Computed values

Pb<sub>3</sub>SnS<sub>4</sub> (R-3m), biaxially strained by +2.4% in the (0001) plane, cell otherwise fixed by DFT-LDA (remark: without LO-TO splitting) => highest optical phonon frequency at Γ 224 cm-1